Within DFT-r2SCAN, a (10-11)-oriented Y10Sn3Sb3 surface in P-62m (outermost layer a half layer of YSn, subsurface Y) is found to have an azimuthally averaged tensile surface stress of 0.5 N/m.
Within r2SCAN+rVV10, the (11-20) surface of HgCd4Se5 in R3m (ending in HgCd4Se5 over HgCd4Se5) is found to have an azimuthally averaged tensile surface stress of 0.3 N/m.
The (100) surface of Cr3Si in Pm-3n (ending in half a plane of Cr over Cr2Si) was studied in DFT-r2SCAN, where its azimuthally averaged tensile surface stress equals -1.8 N/m.
Within DFT-r2SCAN, a (2 1 0)-oriented ullmannite NiSbS surface (outermost layer 2 S, subsurface Ni) is found to have an azimuthally averaged tensile surface stress of 0.8 N/m.
The (10-10) surface of HfIrSn in P-62m (ending in Hf over Ir) was studied in DFT-r2SCAN, where its azimuthally averaged tensile surface stress equals 2.0 N/m.
Within DFT-r2SCAN, the (11-20) surface of 6H-ZnS in P63mc (ending in ZnS over ZnS) is found to have an azimuthally averaged tensile surface stress of 0.1 N/m.
Within DFT-r2SCAN, a (0 1 0)-oriented double perovskite La2NiIrO6 surface (outermost layer 2 O, subsurface La) is found to have an azimuthally averaged tensile surface stress of 0.8 N/m.
The (001) surface of Cu2CdSiS4 in I-42m (ending in half a plane of Cu over 2 S) was studied in DFT-r2SCAN, where its azimuthally averaged tensile surface stress equals -0.1 N/m.
Within DFT-r2SCAN, a (0 0 1)-oriented HfZrCuSi4 surface in Cmcm (outermost layer HfZrCuSi4, subsurface HfZrCuSi4) is found to have an azimuthally averaged tensile surface stress of 1.2 N/m.
Within DFT-r2SCAN, a (1 0 1)-oriented CaAg2 surface in Imma (outermost layer Ca, subsurface 2 Ag) is found to have an azimuthally averaged tensile surface stress of 0.3 N/m.
a (1 1 -2)-oriented La6SiP2Se3 surface in C2/m (outermost layer La6SiP2Se3, subsurface La6SiP2Se3) was studied in r2SCAN+rVV10, where its azimuthally averaged tensile surface stress equals 1.0 N/m.
Within r2SCAN+rVV10, the (001) surface of Nb3Se5Cl7 in P21/m (ending in Se over Nb, 2 Cl, 2 Cl and Cl) is found to have an azimuthally averaged tensile surface stress of 0.2 N/m.
The (110) surface of CoV2S4 in C2/m (ending in S over V) was studied in DFT-r2SCAN, where its azimuthally averaged tensile surface stress equals 0.7 N/m.
a (1 0 0)-oriented Sc5Te4 surface in I4/m (outermost layer Te, subsurface Sc) was studied in r2SCAN+rVV10, where its azimuthally averaged tensile surface stress equals 0.4 N/m.
Within DFT-r2SCAN, a (0 0 1)-oriented LaNi2In surface in Pmma (outermost layer In, subsurface La) is found to have an azimuthally averaged tensile surface stress of 0.5 N/m.
a (0 0 1)-oriented YMg5Rh surface in Cmcm (outermost layer a half layer of Mg, subsurface Mg and Mg) was studied in DFT-r2SCAN, where its azimuthally averaged tensile surface stress equals 0.6 N/m.
a (1 0 0)-oriented Nb3In surface in Pm-3n (outermost layer a half layer of Nb, subsurface Nb2In) was studied in DFT-r2SCAN, where its azimuthally averaged tensile surface stress equals 2.3 N/m.
Within DFT-r2SCAN, a (10-10)-oriented Fe6Ge2Si surface in P-62m (outermost layer Fe, subsurface Ge) is found to have an azimuthally averaged tensile surface stress of 2.9 N/m.
Within DFT-r2SCAN, the (10-10) surface of CrB2 in P63/mmc (ending in B (out of Cr2B3) over half a plane of B, Cr2B2 (out of Cr2B3) and Cr2B3) is found to have an azimuthally averaged tensile surface stress of -2.8 N/m.
a (1 1 0)-oriented B2 FeRh surface (outermost layer FeRh, subsurface FeRh) was studied in DFT-r2SCAN, where its azimuthally averaged tensile surface stress equals 2.8 N/m.
a (1 1 1)-oriented Heusler Co2ZrSn surface in Fm-3m (outermost layer a half layer of Zr, subsurface Co) was studied in DFT-r2SCAN, where its azimuthally averaged tensile surface stress equals 1.0 N/m.
a (1 1 0)-oriented CsCl-type CaPd surface (outermost layer CaPd, subsurface CaPd) was studied in DFT-r2SCAN, where its azimuthally averaged tensile surface stress equals 1.3 N/m.
Within r2SCAN+U, a (0 0 1)-oriented InMoO4 surface in P21/c (outermost layer O, subsurface O and Mo) is found to have an azimuthally averaged tensile surface stress of 0.3 N/m.
Within DFT-r2SCAN, the (001) surface of K2MoO4 in C2/m (ending in 2 O over KMo) is found to have an azimuthally averaged tensile surface stress of 0.1 N/m.